r2SCAN+rVV10 predicts that aluminum vanadate (AlVO4) (space group R32) has a magnetic moment of 0.00 μB/formula unit.
r²SCAN gives LiVBr4 (space group I41md) (remark: another spin order may be lower) a magnetic moment of 2.00 μB/formula unit.
r²SCAN predicts that Pd8Si (space group Pbcm) has a magnetic moment of 0.00 μB/formula unit.
r²SCAN gives YMgB6 (space group Cmmm) a magnetic moment of 0.00 μB/formula unit.
r2SCAN+rVV10 predicts that K3Na3Bi2 (space group P-3m1) has a magnetic moment of 0.00 μB/formula unit.
r2SCAN+rVV10 gives Pb2PtBr6 (space group P21/c) a magnetic moment of 0.00 μB/formula unit.
r²SCAN gives TiWCo4 (space group F-43m) a magnetic moment of 6.88 μB/formula unit.
r²SCAN gives Lu4O5S (space group P2/m) a magnetic moment of 0.00 μB/formula unit.
r²SCAN predicts that RbLiMoO4 (space group Cc) has a magnetic moment of 0.00 μB/formula unit.
r2SCAN+rVV10 gives CoGeNS2 (space group Pca21) a magnetic moment of 0.00 μB/formula unit.
r²SCAN gives bismuth orthoborate (BiBO3) (space group Pnma) a magnetic moment of 0.00 μB/formula unit.
r²SCAN gives In2AlN2 (space group Cmc21) a magnetic moment of 0.00 μB/formula unit.
r2SCAN+U predicts that InVBr2F (space group P4/mmm) has a magnetic moment of 0.00 μB/formula unit.
r2SCAN+rVV10 predicts that AlSnAsO4 (space group Pmc21) has a magnetic moment of 0.00 μB/formula unit.
r2SCAN+rVV10 gives C7H8MnO7 (space group P3221) a magnetic moment of 0.00 μB/formula unit.
r2SCAN+rVV10 predicts that TbBiSe3 (space group Pnma) (remark: 4f moments left out) has a magnetic moment of 0.00 μB/formula unit.
r²SCAN gives TaNi6Ga (space group P4/mmm) a magnetic moment of 0.00 μB/formula unit.
rev-vdW-DF2 gives NiGaS2 (space group P-3m1) a magnetic moment of 0.00 μB/formula unit.
r²SCAN gives NaLaVO4 (space group P4/nmm) (remark: not the ground state) a magnetic moment of 1.00 μB/formula unit.
WC predicts that FePt2Ni (space group P2/m) (remark: another spin order may be lower) has a magnetic moment of 4.30 μB/formula unit.
r²SCAN predicts that chromium tetraboride (CrB4) (space group P42/mnm) has a magnetic moment of 0.00 μB/formula unit.
r²SCAN predicts that Ba2CuIrO6 (space group I4/mmm) has a magnetic moment of 0.00 μB/formula unit.
r²SCAN gives PrTmCo2O6 (space group R3) (remark: 4f moments left out) a magnetic moment of 0.00 μB/formula unit.
revPBE gives Magnéli phase tetravanadium heptoxide a magnetic moment of 6.00 μB/formula unit.
r2SCAN+SOC gives Heusler Mn2VAl (space group Fm-3m) (remark: doubtful) a magnetic moment of 2.01 μB/formula unit.
r²SCAN predicts that SnGe2Si3 (space group P-3m1) has a magnetic moment of 0.00 μB/formula unit.
r²SCAN predicts that ScMg3Au2 (space group Pmc21) has a magnetic moment of 0.00 μB/formula unit.
HSEsol gives Pb2Cu2Cr2TeS5 (space group Pm) (remark: another spin order may be lower) a magnetic moment of 6.0 μB/formula unit.
r2SCAN+rVV10 predicts that HBO2 (space group P21/c) has a magnetic moment of 0.00 μB/formula unit.
HSE predicts that PdPtTeS (space group P42212) has a magnetic moment of 0.00 μB/formula unit.
r²SCAN gives CaMo4Au2 (space group R-3m) a magnetic moment of 0.00 μB/formula unit.
r²SCAN predicts that Na2Be2Ni7ScAl12O36 (space group Pm) (remark: the magnetic order is undecided) has a magnetic moment of 3.0 μB/formula unit.